Simulation summary

MnFeSi2 (P21, #4) by r2SCAN -> cell volume V 90.80 Å³, number of formula units Z 2